Simulation summary

formula & symmetry & case & method & remark & result \\
\hline
NaFeSe2 & C2/c & - & r2SCAN+rVV10 & - & theoretical density 4.10 g cm⁻³; signed distance to the hull of all other phases (positive above) 28 meV atom⁻¹; cohesive energy E_c 3.60 eV atom⁻¹ \\
Mn2Zn5 & C2/c & - & r2SCAN meta-GGA & - & maximum integrated spin magnetization within an atomic sphere 3.73 μB; energy change from the most favourable altermagnetic order to the most favourable competing order -43 meV per magnetic atom \\
URu2Si2 & C2/m & Y substituting for U, 1 in 6 & DFT-LDA & - & D(E) averaged from about 0.4 eV below to about 0.4 eV above E_F 1.264 states/eV per atom; near-E_F spin polarization 10.35 %; total spin magnetic moment of the cell 1.699 μB; highest spin magnetic moment among all atomic sites 1.490 μB \\
hexagonal La2O3 & - & complex formed by an Al-on-La substitution and a N-on-O substitution & HSE06 hybrid DFT & Al_La–N_O(+5) may not be converged & metastable (6+/5+) CTL above the VBM 0.14 eV; metastable (6+/5+) CTL below the CBM 5.17 eV \\
NiAl(110) on Ta-ended TaN(10−12) (tungsten carbide structure) & - & - & r2SCAN+rVV10 & - & work of separation W_sep 3.32 J m-2; adhesion work (no more than twice the surface energy of the metal) 3.32 J m-2; Young's contact angle 48 °; interfacial separation 1.92 Å \\
hexagonal ScPdPt & P6_3/mmc, #194 & - & r2SCAN meta-GGA & - & absorptive part of the interband relative permittivity at 0.5 eV 18; absorptive part of the interband relative permittivity at 0.75 eV 31; absorptive part of the interband relative permittivity at 1 eV 31; absorptive part of the interband relative permittivity at 1.25 eV 26; absorptive part of the interband relative permittivity at 1.5 eV 25; absorptive part of the interband relative permittivity at 2 eV 14 \\
tetragonal Mg2HgZnS4 & I-42m, #121 & (102) face, outermost layer Mg2HgZnS4, subsurface Mg2HgZnS4, from the bulk band edges & HSE06 hybrid DFT & - & surface ionization potential (IP) 6.87 eV \\
Rb4Pr3BiS8 & R-3m & - & r2SCAN+rVV10 & - & nearest-neighbour bond length d(Bi–S) 2.86 Å; nearest-neighbour bond length d(Pr–S) 2.88 Å; nearest-neighbour bond length d(Rb–S) 3.32 Å \\
tetragonal Ta3MoMn2 & P4/mmm, #123 & - & r2SCAN meta-GGA & - & electron occupation of the 5d subshell per tantalum atom 4.0; barycentre of the filled part of the Ta 5d band referenced to the Fermi energy -2.55 eV; electron occupation of the 4d subshell per molybdenum atom 5.4; barycentre of the filled part of the Mo 4d band referenced to the Fermi energy -2.24 eV; electron occupation of the 3d subshell per manganese atom 5.9; barycentre of the filled part of the Mn 3d band referenced to the Fermi energy -1.77 eV \\
trigonal GaAlN2 & P3m1, #156 & N antisite on the Ga site & r2SCAN with HSE06 band edges & - & (2+/1+) CTL above the VBM 0.72 eV; (2+/1+) CTL below the CBM 3.49 eV; (1+/0) CTL above the VBM 2.10 eV; (1+/0) CTL below the CBM 2.11 eV; (0/1-) CTL above the VBM 2.77 eV; (0/1-) CTL below the CBM 1.45 eV \\
Ag6Zn12Al & R-3 & - & r2SCAN meta-GGA & - & absorptive part of the interband relative permittivity at 3 eV 11; absorptive part of the interband relative permittivity at 5 eV 2.6 \\
rhombohedral La4Ti3O12 & R-3, #148 & - & r2SCAN meta-GGA & - & fraction of the positive contribution to thermal expansion canceled by modes with negative Grüneisen parameters at room temperature (r2SCAN) 0.00 %; fully quasi-harmonic mean linear thermal expansivity at room temperature computed with r2SCAN 11.2 ppm/K \\
orthorhombic SrZrO3 & Pnma, #62 & self-trapped hole (STH) & r2SCAN meta-GGA & - & polaron self-trapping energy 0.58 eV; energy level above the valence band maximum 1.62 eV; lattice deformation energy 1.04 eV; migration barrier 0.22 eV \\
triclinic Nb12MoO33 & P1, #1 & - & r2SCAN meta-GGA & signs depend on the cell's orientation & electro-optic coefficient r63 0.11 pm/V; electro-optic coefficient r52 0.08 pm/V; electro-optic coefficient r61 0.05 pm/V; electro-optic coefficient r12 0.03 pm/V; electro-optic coefficient r42 0.02 pm/V; electro-optic coefficient r32 -0.02 pm/V \\
Zn5In & Cmmm & - & r2SCAN meta-GGA & - & Zn-3d N(E_F) per eV per Zn atom 0.009; In-5s N(E_F) per eV per In atom 0.088; In-5p N(E_F) per eV per In atom 0.39 \\
triclinic LiTl2VBr6 & P-1, #2 & - & r2SCAN+U+rVV10 & - & energy above the hull (EAH) 0.0 meV atom⁻¹; theoretical density 5.56 g cm⁻³; formation energy with SOC -1.115 eV atom⁻¹ \\